Simulation summary

Q: What does DFT-r2SCAN give for SbO₂ (antimony tetroxide) [#52]?
A: The energy above the hull (EAH) is 5 meV atom⁻¹, the energy of cohesion is 4.24 eV per atom, the theoretical density is 6.46 g/cm³ and the formation energy with SOC is -1.479 eV per atom.
When Sb2O4 (phase not stated) is measured, the cohesive energy is 4.1853 eV per atom (0 K), the density is 6.641 g/cm³ (powder, specific gravity, heated at 740-830 C for 21 h) and the formation enthalpy is -895 kJ/mol (298 K).

Task: estimate the DFT-r2SCAN result for ordered NaNbSe₁.₅S₀.₅ [#156].
Answer: energy above the hull (EAH) 7 meV atom⁻¹, energy of cohesion 4.44 eV per atom and theoretical density 5.26 g/cm³

Q: What does DFT-r2SCAN give for Cu₂S (copper(I) sulfide) [#224]?
A: The energy above the hull (EAH) is 101 meV atom⁻¹, the energy of cohesion is 3.70 eV per atom and the theoretical density is 4.47 g/cm³.
As measured, Cu2S (chalcocite, P21/c) has a density of 5.8 g/cm³ (specific gravity). As measured, Cu2S (phase not stated) has a cohesive energy of 3.55 eV per atom (heats of formation).

Task: estimate the r²SCAN+U result for Cs2Np2(PO4)F7 [P21/c].
Answer: energy above the hull (EAH) 0.0 meV atom⁻¹ and theoretical density 6.10 g/cm³

Q: What does r²SCAN+rVV10 give for C₈H₅KO₄ [#29]?
A: The energy above the hull (EAH) is 163 meV atom⁻¹, the energy of cohesion is 5.37 eV per atom and the theoretical density is 1.73 g/cm³.

Task: estimate the DFT-r2SCAN result for Y3CmV4O16 [C222].
Answer: energy above the hull (EAH) 2 meV atom⁻¹, energy of cohesion 6.61 eV per atom, theoretical density 4.98 g/cm³, net magnetic moment 7 μB per formula unit and formation energy with SOC -3.258 eV per atom

Task: estimate the r²SCAN+rVV10 result for C₂₂H₂₆CdN₈O₆ [#2].
Answer: energy above the hull (EAH) 274 meV atom⁻¹, energy of cohesion 4.73 eV per atom and theoretical density 1.79 g/cm³

Q: What does r²SCAN+rVV10 give for KMgScCl₆ [#163]?
A: The energy above the hull (EAH) is 0.0 meV atom⁻¹, the energy of cohesion is 4.04 eV per atom and the theoretical density is 2.19 g/cm³.

Q: What does r²SCAN+rVV10 give for Rb₂Ce₂VSe₆ [#12]?
A: The energy above the hull (EAH) is 89 meV atom⁻¹, the energy of cohesion is 4.48 eV per atom and the theoretical density is 4.71 g/cm³.

Q: What does DFT-r2SCAN give for hexagonal yttrium indium oxide [#185]?
A: The energy above the hull (EAH) is 4 meV atom⁻¹, the energy of cohesion is 5.87 eV per atom and the theoretical density is 5.97 g/cm³.

Task: estimate the r²SCAN+U result for AgMnCl₃ [#148].
Answer: energy above the hull (EAH) 7 meV atom⁻¹ and theoretical density 3.91 g/cm³

Q: What does DFT-r2SCAN give for Ba₃AlN₃ [#176]?
A: The energy above the hull (EAH) is 79 meV atom⁻¹, the energy of cohesion is 4.31 eV per atom and the theoretical density is 4.92 g/cm³.

Task: estimate the DFT-r2SCAN result for Sc(TeO₃)F [#52].
Answer: energy above the hull (EAH) 0.0 meV atom⁻¹, energy of cohesion 5.21 eV per atom, theoretical density 4.48 g/cm³ and formation energy with SOC -2.586 eV per atom

Q: What does DFT-r2SCAN give for PrBi₂O₄Br [#123] (remark: 4f levels left out)?
A: The energy above the hull (EAH) is 0.0 meV atom⁻¹, the theoretical density is 7.94 g/cm³ and the formation energy with SOC is -1.997 eV per atom.

Task: estimate the DFT-r2SCAN result for AgVTeO₅ [#14].
Answer: energy above the hull (EAH) 0.0 meV atom⁻¹, energy of cohesion 4.56 eV per atom, theoretical density 5.47 g/cm³ and formation energy with SOC -1.549 eV per atom

Q: What does DFT-r2SCAN give for Ag₂CdGeS₄ [#31]?
A: The energy above the hull (EAH) is 0.0 meV atom⁻¹, the energy of cohesion is 3.26 eV per atom and the theoretical density is 4.78 g/cm³.
When it is measured, the density is 4.8334 g/cm³ (orthorhombic, Pmn2_1, X-ray density).